- HfIr$_3$(111) (Pm$\bar{3}$m) on strontium metaantimonate (11$\bar{2}$0) (P$\bar{3}$1m): r2SCAN+rVV10 shortest nearest-neighbour distance across the interface 2.04 Å, interfacial dipole shift 0.37 eV
- Nb$_{21}$S$_8$(110) (I4/m) on arsenic telluride (201) (C2/m): r2SCAN+rVV10 shortest nearest-neighbour distance across the interface 2.53 Å, interfacial dipole shift -1.12 eV
- AuSn$_4$(010) (Ccce) on germanium telluride (100) (Fm$\bar{3}$m): r2SCAN+rVV10 shortest nearest-neighbour distance across the interface 2.72 Å, interfacial dipole shift -0.03 eV
- yttrium monosilicide (010) (Cmcm) on SrCaGe(100) (Pnma): r2SCAN+rVV10 shortest nearest-neighbour distance across the interface 2.98 Å, interfacial dipole shift 0.735 eV